Calculated properties

We ran DFT-r2SCAN on orthorhombic ZrTiN2 (Pmmn) and found that its conventional cell volume is 86.71 Å³ and its number of formula units Z is 2.

We ran PET-OMat-S+D3(BJ) (machine-learned potential) on rhombohedral ScGa3Al3Sb7 (R3m) and found that its unit cell volume (hexagonal axes, 42 atoms) is 1248 Å³.

We ran DFT-PBE on D03 Fe3Ga (Fm-3m) and found that its volume of the conventional unit cell (Z = 4) is 190.9 Å³.

When monoclinic CH5S (Cc) is calculated with r²SCAN+rVV10, the volume of the unit cell (Z = 4) is 311.6 Å³.

We ran SevenNet-l3i5 (machine-learned potential) on monoclinic ordered ZrSn0.5Ge0.5O4 (P2/m) and found that its unit cell volume (12 atoms) is 147.3 Å³.

When cubic KBaNb2O6 (Fm-3m) is calculated with DFT-r2SCAN, the unit cell volume (40 atoms) is 530.8 Å³ and the volume per atom is 13.27 Å³.

We ran DFT-r2SCAN on orthorhombic UCoC2 (Amm2) and found that its conventional cell volume (8 atoms) is 97.28 Å³.

When rhombohedral LiBaB9O15 (R-3c) is calculated with DFT-PBE, the volume of the conventional unit cell (hexagonal axes, 156 atoms) is 1858 Å³ and the volume per atom is 11.91 Å³.

We ran DFT-r2SCAN on Ba2CoO4 (Pnma) and found that its cell volume V is 469.8 Å³, its number of atoms in the cell is 28 and its volume per atom is 16.78 Å³.

We ran HSE12 on rhombohedral Ti2NSb (R3m) and found that its unit cell volume (hexagonal axes) is 169.5 Å³ and its number of atoms in the cell is 12.

We ran MACE-MPA-0 (machine-learned potential) on tetragonal VZrC2 (P4/mmm) and found that its unit cell volume (4 atoms) is 44.60 Å³.

When monoclinic Co2Ni2GeSi3 (Pm) is calculated with DFT-PBE, the unit cell volume is 98.93 Å³, the number of formula units Z is 1 and the volume per atom is 12.37 Å³.

We ran DFT-r2SCAN on La2Ru3CoGa4 (P-4m2) and found that its unit cell volume is 184.2 Å³ and its number of formula units Z is 1.

When Ga4As3P (P-43m) is calculated with DFT-r2SCAN, the unit cell volume is 176.7 Å³, the number of atoms in the cell is 8 and the volume per atom is 22.09 Å³.

When tetragonal ordered In0.2Al0.8Sb (I-4m2) is calculated with PET-MAD-S 1.6 (machine-learned potential), the volume of the conventional unit cell is 611.3 Å³, the number of atoms in the cell is 20 and the volume per atom is 30.56 Å³.

When monoclinic In5PAs4 (Cm) is calculated with DFT-PBE, the conventional cell volume is 579.0 Å³ and the number of formula units Z is 2.

We ran DFT-PBE on cubic Ca3Co8Sb4 (Fm-3m) and found that its cell volume (120 atoms) is 2036 Å³.

We ran MACE-MPA-0 (machine-learned potential) on tetragonal BaMg2Cu2 (I4/mmm) and found that its unit cell volume is 239.4 Å³ and its number of formula units Z is 2.

When trigonal La2Ag2ZnCd (P-3m1) is calculated with MACE-MPA-0 (machine-learned potential), the cell volume V is 301.0 Å³ and the number of formula units Z is 2.

We ran DFT-PBEsol on B2 ScCd (Pm-3m) and found that its unit cell volume is 42.36 Å³ and its number of atoms in the cell is 2.

When triclinic CsHIF7 (P-1) is calculated with PET-MAD-S 1.6 (machine-learned potential), the unit cell volume (20 atoms) is 328.1 Å³ and the volume per atom is 16.41 Å³.

We ran r²SCAN+rVV10 on monoclinic SrLa4Te5 (C2/m) and found that its unit cell volume (Z = 2) is 684.6 Å³.

When orthorhombic Fe14GaGe (Cmmm) is calculated with DFT-r2SCAN, the unit cell volume is 383.0 Å³ and the number of atoms in the cell is 32.

When Lu3ScO6 (R3) is calculated with DFT-r2SCAN, the volume of the conventional unit cell (hexagonal axes) is 392.4 Å³, the number of formula units Z is 3 and the volume per atom is 13.08 Å³.